Computed values

Formula; Symmetry; Functional; Result
Sr₂Pd₃AuGa₄; #115; r2SCAN meta-GGA; "cell volume 203.2 Å³; number of atoms in the cell 10"
Sc₆NpO₁₂; #148; r2SCAN meta-GGA; cell volume (hexagonal axes, Z = 3) 673.7 Å³
Ga₃InP₃Sb; #38; r2SCAN meta-GGA; "cell volume 377.5 Å³; number of formula units Z 2; volume per atom 23.59 Å³"
Mn2Ni3As3; P63/mcm; r2SCAN meta-GGA; "cell volume 233.0 Å³; number of atoms in the cell 16"